First-principles data

Q: What does r2SCAN give for a random substitutional alloy of Zr₁.₅Ti₀.₅InN (space group P6₃/mmc)?
A: The enthalpy of mixing is 25.0 meV/atom, the regular-solution coefficient of the mixing energy is 0.267 eV per shared site, the mass per unit volume is 7.19 g/cm^3 and the (V − V_Vegard)/V_Vegard is 0.5 %.